{"compound": "In9B", "space_group": "P21/m", "method": "DFT (r2SCAN)", "E_form [eV atom⁻¹]": 0.04}
{"compound": "rhombohedral CsRhS2", "space_group": "R3m", "method": "r2SCAN+rVV10", "remark": "doubtful: it includes the strain energy of another functional's geometry", "E_form [eV atom⁻¹]": -0.94}
{"compound": "Sc6AsS5", "space_group": "C2/m", "method": "DFT (r2SCAN)", "E_form [eV atom⁻¹]": -2.03}
{"compound": "rhombohedral AgSbF6", "space_group": "R-3", "method": "hybrid DFT (HSE06)", "E_form [eV atom⁻¹]": -2.15}